Pd2PtSe3 (P42/mbc) / DFT-r2SCAN / total magnetic moment per formula unit 0.00 μB
CrOCl (Pmmn, no. 59) / DFT-r2SCAN (remark: the magnetic order is undecided) / net moment per formula unit 3.0 μB
Co4ScLuB4 (P4/mmm, no. 123) / DFT-r2SCAN / total spin moment 0.00 μB/formula unit
AlGa4Cu3V12N4 (P1, no. 1) / DFT-r2SCAN / magnetic moment 0.00 μB per formula unit
Al24Ga7SbN32 (Cm, no. 8) / r²SCANh / total spin moment per formula unit 0.00 μB
TaGeAs (P4/nmm, no. 129) / r²SCAN+rVV10 / magnetic moment per formula unit 0.00 μB
Pb2Tl2Ca (Cmmm, no. 65) / r²SCAN+rVV10 / total magnetic moment per formula unit 0.00 μB
Zr2Y2O6ClF (R-3m, no. 166) / r²SCAN+rVV10 / total spin moment per formula unit 0.00 μB
Re4OsC (P-3m1) / DFT-r2SCAN / total spin moment 0.00 μB per formula unit
Ni3Co3Al2 (P-6m2) / vdW-DF2 (remark: another spin order may be lower) / total magnetization per formula unit 4.70 μ_B
Cs2SrFe12O20 (Fm-3) / r²SCAN+U / total spin moment per formula unit 0.00 μB
MgVCl6 (R-3) / DFT-r2SCAN (remark: another spin order may be lower) / net magnetic moment 1.00 μB/formula unit
RhNa3Si (P4/mmm, no. 123) / DFT-r2SCAN / magnetic moment per formula unit 0.00 μB
In2Si2O7 (C2/m) / DFT-r2SCAN / magnetic moment 0.00 μB/formula unit
A15 SnV3 / r²SCAN+rVV10 (remark: in its own antiferromagnetic order) / total moment μ_tot 0.00 μB per formula unit
ScAuSi (P-6m2) / DFT-r2SCAN / total spin moment 0.00 μB per formula unit
MnCoF6 (R-3, no. 148) / DFT-PBE / total magnetic moment 0.00 μB per formula unit
Pt6CrHf (P4/mmm, no. 123) / DFT-r2SCAN (remark: another spin order may be lower) / net moment 3.29 μB/formula unit
orthorhombic TiGdO3 / r²SCAN+U / total magnetic moment 6.0 μB per formula unit
BaLi2Ge (Pmmn, no. 59) / r²SCAN+rVV10 / magnetic moment 0.00 μB per formula unit
Al5Co4Si (C2/m, no. 12) / DFT-r2SCAN / total magnetic moment per formula unit 0.00 μB
NaB6 (Pm-3m, no. 221) / DFT-PBE / total moment μ_tot 0.00 μB per formula unit
SnCaK2O4 (Pbcm, no. 57) / r²SCAN+rVV10 / magnetic moment 0.00 μB/formula unit
CdCa2F6 (P-62m, no. 189) / r²SCAN+rVV10 / total magnetic moment 0.00 μB per formula unit
Ti4CN2 (Cmcm, no. 63) / DFT-r2SCAN / total magnetic moment 0.00 μB per formula unit
Cu2Ni12PtAl (I4/mmm, no. 139) / DFT-HSE06 (remark: another spin order may be lower) / magnetic moment 10.48 μB/formula unit
ScTi5N6 (C2/m) / DFT-r2SCAN / magnetic moment per formula unit 0.00 μB
BaMn2As2 (I4/mmm) / rVV10 (remark: in its own antiferromagnetic order) / total spin moment 0.00 μB/formula unit
SiB31P32 (R3m) / r²SCAN+rVV10 / net magnetic moment 0.00 μB/formula unit
K7As3 (R-3m, no. 166) / DFT-HSE06 / net moment 0.00 μB/formula unit
SnHfO4 (I4_1/amd, no. 141) / DFT-r2SCAN / magnetic moment 0.00 μB per formula unit
Rh3Cr2Sb (P-3m1, no. 164) / DFT-PBE (remark: another spin order may be lower) / magnetic moment 7.79 μB per formula unit